According to vdW-DF3-opt2, Li3AgH2 in P-3m1 has a formation energy per atom of -0.3 eV/atom.
According to r²SCAN+D3(BJ), a free-standing 2D crystal of indium sulphide in R-3m (1 layer) has an energy of cleavage of 0.3 J m-2.
According to GGA-PBE, InZr2F9 in P321 has a volumetric mass density of 3.05 g cm⁻³, an energy above the convex hull of competing phases of -6 meV/atom and a cohesive energy of 5.48 eV/atom.
According to GGA-PBEsol, MgAgAs-type LuNiSb (remark: without LO-TO splitting) has a top zone-centre optical mode of 196 cm^-1.